HSE06 predicts that the zirconium cobalt arsenide Zr₂CoAs₂ (P6₃/mmc) has a cell volume of 172.8 Å³ and a number of formula units Z of 2. LDA gives silver indium diselenide (AgInSe₂) (R-3m) a volume of the conventional unit cell (hexagonal axes) of 259.3 Å³ and a number of atoms in the cell of 12. PBE+U gives perovskite potassium trifluoronickelate (Pm-3m) a unit cell volume of 66.51 Å³ and a number of atoms in the cell of 5. r2SCAN gives Pd2Ge (P63/mmc) a volume of the conventional unit cell of 89.81 Å³ and a number of formula units Z of 2. r2SCAN gives the aluminum germanide AlGe (Pmma) a unit cell volume (80 atoms) of 1558 Å³. r²SCANh gives jalpaite (Ag₃CuS₂) a cell volume of 889.0 Å³ and a number of atoms in the cell of 48. rVV10 predicts that C2H9N4O4As (Cc) has a unit cell volume (80 atoms) of 741.1 Å³. OFR2 gives the sodium lithium oxide NaLiO₂ (P-6m2) a volume of the unit cell of 43.19 Å³ and a number of formula units Z of 1. SevenNet-0+D3(BJ) (machine-learned potential) gives the tin platinum sulfide SnPtS₄ (P2/m) a unit cell volume of 117.1 Å³ and a number of atoms in the cell of 6. PET-OMat-S (machine-learned potential) predicts that barium carbodiimide (BaCN₂) (R-3m) has a cell volume (hexagonal axes, 12 atoms) of 252.8 Å³. r2SCAN predicts that the La-Ru-Pd compound La₂RuPd (Amm2) has a unit-cell volume of 195.4 Å³ and a number of atoms in the cell of 8. SevenNet-0 (machine-learned potential) gives the sodium thallium fluoride Na₃TlF₆ (Fm-3m) a volume of the unit cell (40 atoms) of 667.9 Å³.